Pr3Cu4Sn4 (Immm, #71) by r²SCAN => electronic density of states N(E_F) with SO coupling 0.21 per eV per atom